tetragonal AlRh2Mo (space group I4/mmm) by GGA-PBEsol -> basal-plane Drude plasma energy ħω_p 4.661 eV, intraband plasma energy for polarisation parallel to the c axis 4.019 eV, direction-averaged ρλ 9.641 10⁻¹⁶ Ω m², in-plane ρ0 × λ (⊥ c) 9.055 10⁻¹⁶ Ω m², c-axis resistivity–mean free path product 11.07 10⁻¹⁶ Ω m², Poisson's ratio νH in the Hill approximation 0.364
orthorhombic Pt7ZnV (space group Imm2) by r²SCAN -> E_f -0.4 eV atom⁻¹
Be2Zn5S7 (space group R3m) by r2SCAN+rVV10 -> mean atomic volume 18 Å^3/atom
Pt5B2 (space group C2/m) by r²SCAN -> total magnetic moment per atom 0.0 Bohr magnetons per atom